Calculated properties

Formula, Space group, Method, Result, observed
Ag3La6N2, I4/mmm, r2SCAN, colour CIELAB (L*) 73; colour CIELAB (a*) 7; colour CIELAB (b*) 13; colour CIELAB (C*) 15, -
scheelite-type rubidium periodate, -, r2SCAN, energy above hull 93 meV/atom; cohesive energy 2.98 eV/atom; density 4.02 g/cm³; formation energy with spin-orbit coupling -0.737 eV/atom, "density = 3.918 g/cm³ (tetragonal, given as specific gravity)"